[r2SCAN+U] Co1 Cs2 Cu3 F10 (space group P-1, triclinic): effective density of states in the valence band at 300 K = 3.8e+20 cm^-3, separation of the two highest valence bands in the VBM spin channel = 0.54 eV, separation of the valence-band edges of the two spin channels = 0.24 eV